{"formula": "triclinic CrSn2V3P6O24", "sg": "P1, No. 1", "xc": "r2SCAN+U", "shear modulus μ [GPa]": 45.8, "elastic modulus [GPa]": 107, "negative ratio of transverse to axial strain": 0.17, "theoretical density [g cm⁻³]": 3.68, "incompressibility K [GPa]": 52.8, "universal elastic anisotropy (AU)": 0.49}